{"formula": "HfFe2Pd9", "sg": "P4/mmm", "xc": "r2SCAN", "Vzz at the Hf nucleus [×10²¹ V/m²]": -1.50, "Hf quadrupolar asymmetry parameter ηQ": 0.00, "size of the Hf NMR quadrupolar coupling CQ [MHz]": 122, "highest zero-field quadrupole resonance frequency of the Hf nuclei [MHz]": 26.2, "Vzz at the Fe nucleus [×10²¹ V/m²]": 0.17, "Fe quadrupolar asymmetry parameter ηQ": 0.00}
{"formula": "Na2HPO3·5H2O", "sg": "Pmn21", "xc": "r²SCAN+rVV10", "Vzz at the P nucleus [×10²¹ V/m²]": 0.78, "P quadrupolar asymmetry parameter ηQ": 0.91}